Simulation summary

1. Mo$_{5}$Ni (C2/m, No. 12): r2SCAN energy of formation 0.27 eV/atom
2. KAg$_{23}$Ni$_{7}$InF$_{48}$ (P$\bar{1}$, No. 2): r²SCAN+U energy of formation -1.63 eV/atom
3. K$_{2}$SnSeTe (P2$_{1}$/m, No. 11): r²SCAN+rVV10 energy of formation -0.96 eV/atom
4. SrRhO3 (P63/mmc): r2SCAN energy of formation -1.83 eV/atom